DFT results

[DFT-r2SCAN] monoclinic Ba2LaV3O11 in P2_1/c: electrons per atom (filled shells, V 3d) = 3.0, band centre from the valence band top (filled shells, V 3d) = -2.70 eV, electrons per atom (filled shells, O 2p) = 4.8, band centre from the valence band top (filled shells, O 2p) = -1.68 eV